r2SCAN meta-GGA run on BaPt₂In₂ (space group I4/mmm) finished: spectral reflectance R(λ) at 450 nm = 48 %, spectral reflectance R(λ) at 550 nm = 44 %, spectral reflectance R(λ) at 633 nm = 57 %, spectral reflectance R(λ) at 650 nm = 60 %
r2SCAN+rVV10 run on KAgZrTeSe₂ (space group P2₁/m) finished: spectral reflectance R(λ) at 450 nm = 34 %, spectral reflectance R(λ) at 550 nm = 36 %, spectral reflectance R(λ) at 633 nm = 32 %, spectral reflectance R(λ) at 650 nm = 31 %
r2SCAN meta-GGA run on In₂GaSn (space group Fm3̄m) finished: spectral reflectance R(λ) at 450 nm = 91 %, spectral reflectance R(λ) at 550 nm = 90 %, spectral reflectance R(λ) at 633 nm = 90 %, spectral reflectance R(λ) at 650 nm = 89 %
r2SCAN meta-GGA run on Zr5CuSn3 (space group P63/mcm) finished: spectral reflectance R(λ) at 450 nm = 45 %, spectral reflectance R(λ) at 550 nm = 48 %, spectral reflectance R(λ) at 633 nm = 47 %, spectral reflectance R(λ) at 650 nm = 46 %
r2SCAN meta-GGA run on ThNi₂Zn (space group R3̄m) finished: spectral reflectance R(λ) at 450 nm = 54 %, spectral reflectance R(λ) at 550 nm = 61 %, spectral reflectance R(λ) at 633 nm = 60 %, spectral reflectance R(λ) at 650 nm = 60 %
r2SCAN meta-GGA run on Mg₄RuIrSn₂ (space group P6̄m2) finished: spectral reflectance R(λ) at 450 nm = 36 %, spectral reflectance R(λ) at 550 nm = 46 %, spectral reflectance R(λ) at 633 nm = 50 %, spectral reflectance R(λ) at 650 nm = 51 %
r2SCAN+rVV10 run on Y₃Bi₂As (space group I4/mmm) finished: spectral reflectance R(λ) at 450 nm = 38 %, spectral reflectance R(λ) at 550 nm = 39 %, spectral reflectance R(λ) at 633 nm = 39 %, spectral reflectance R(λ) at 650 nm = 40 %
r2SCAN meta-GGA run on UCo₂Si₂ (space group I4/mmm) finished: spectral reflectance R(λ) at 450 nm = 47 %, spectral reflectance R(λ) at 550 nm = 51 %, spectral reflectance R(λ) at 633 nm = 49 %, spectral reflectance R(λ) at 650 nm = 50 %
r2SCAN meta-GGA run on Y₂Rh₄Ga₃Ge (space group P4̄m2) finished: spectral reflectance R(λ) at 450 nm = 52 %, spectral reflectance R(λ) at 550 nm = 54 %, spectral reflectance R(λ) at 633 nm = 54 %, spectral reflectance R(λ) at 650 nm = 55 %
r2SCAN meta-GGA run on Zr6Zn23B (space group Fm-3m) finished: spectral reflectance R(λ) at 450 nm = 51 %, spectral reflectance R(λ) at 550 nm = 56 %, spectral reflectance R(λ) at 633 nm = 57 %, spectral reflectance R(λ) at 650 nm = 57 %
r2SCAN meta-GGA run on Nb4N5 (space group I4/m) finished: spectral reflectance R(λ) at 450 nm = 39 %, spectral reflectance R(λ) at 550 nm = 61 %, spectral reflectance R(λ) at 633 nm = 66 %, spectral reflectance R(λ) at 650 nm = 67 %
r2SCAN meta-GGA run on RhPt₂Zn₅ (space group I4/mmm) finished: spectral reflectance R(λ) at 450 nm = 42 %, spectral reflectance R(λ) at 550 nm = 57 %, spectral reflectance R(λ) at 633 nm = 60 %, spectral reflectance R(λ) at 650 nm = 61 %
r2SCAN meta-GGA run on YPt₅Sb (space group P4/mmm) finished: spectral reflectance R(λ) at 450 nm = 61 %, spectral reflectance R(λ) at 550 nm = 67 %, spectral reflectance R(λ) at 633 nm = 62 %, spectral reflectance R(λ) at 650 nm = 62 %
r2SCAN meta-GGA run on RhZn2 (space group Pnma) finished: spectral reflectance R(λ) at 450 nm = 50 %, spectral reflectance R(λ) at 550 nm = 54 %, spectral reflectance R(λ) at 633 nm = 58 %, spectral reflectance R(λ) at 650 nm = 59 %
r2SCAN meta-GGA run on YScMgAg (space group P4mm) finished: spectral reflectance R(λ) at 450 nm = 48 %, spectral reflectance R(λ) at 550 nm = 51 %, spectral reflectance R(λ) at 633 nm = 54 %, spectral reflectance R(λ) at 650 nm = 54 %
r2SCAN meta-GGA run on Ti₆VIr₅ (space group Cmmm) finished: spectral reflectance R(λ) at 450 nm = 49 %, spectral reflectance R(λ) at 550 nm = 57 %, spectral reflectance R(λ) at 633 nm = 62 %, spectral reflectance R(λ) at 650 nm = 62 %